Computed values

Ca3AuSn3Bi2 in No. 189 | r2SCAN+rVV10 | energy above the convex hull: 77 meV/atom | cohesive energy per atom: 3.49 eV per atom | N(E_F): 0.45 per eV per atom | unrenormalized Sommerfeld coefficient γ_0: 9.54 mJ/(mol K²) | ρ_calc: 7.14 g cm⁻³ | ΔE_f with SOC: -0.604 eV per atom
Sc2WCoOs4B2 in No. 127 | PBEsol, quasi-harmonic to first order, at constant pressure, with the electrons' part, if any | constant-pressure heat capacity at 300 K calculated with PBEsol: 223 J/(mol K)
Ti2TaAl in No. 123 | r2SCAN | energy above the convex hull: 54 meV/atom | cohesive energy per atom: 5.45 eV per atom | N(E_F): 0.81 per eV per atom | unrenormalized Sommerfeld coefficient γ_0: 7.68 mJ/(mol K²) | ρ_calc: 7.42 g cm⁻³ | ΔE_f with SOC: -0.228 eV per atom
NbPd7 in No. 139 | r2SCAN | energy above the convex hull: 22 meV/atom | cohesive energy per atom: 4.68 eV per atom | N(E_F): 0.41 per eV per atom | unrenormalized Sommerfeld coefficient γ_0: 7.68 mJ/(mol K²) | ρ_calc: 11.5 g cm⁻³
CaScIn2 in No. 225 | r2SCAN | energy above the convex hull: 80 meV/atom | cohesive energy per atom: 3.22 eV per atom | N(E_F): 0.50 per eV per atom | unrenormalized Sommerfeld coefficient γ_0: 4.76 mJ/(mol K²) | ρ_calc: 5.23 g cm⁻³
SrAg2Al5 in No. 71 | r2SCAN | energy above the convex hull: 18 meV/atom | cohesive energy per atom: 3.40 eV per atom | N(E_F): 0.26 per eV per atom | unrenormalized Sommerfeld coefficient γ_0: 4.80 mJ/(mol K²) | ρ_calc: 4.59 g cm⁻³
TlCrTe2 in No. 164 | r2SCAN+rVV10 | energy above the convex hull: 0.0 meV/atom | cohesive energy per atom: 3.21 eV per atom | N(E_F): 0.15 per eV per atom | unrenormalized Sommerfeld coefficient γ_0: 1.44 mJ/(mol K²) | ρ_calc: 7.47 g cm⁻³ | ΔE_f with SOC: -0.399 eV per atom
Sc10Ge3Bi3 in No. 189 | r2SCAN | energy above the convex hull: 55 meV/atom | cohesive energy per atom: 4.44 eV per atom | N(E_F): 0.76 per eV per atom | unrenormalized Sommerfeld coefficient γ_0: 28.5 mJ/(mol K²) | ρ_calc: 6.05 g cm⁻³ | ΔE_f with SOC: -0.752 eV per atom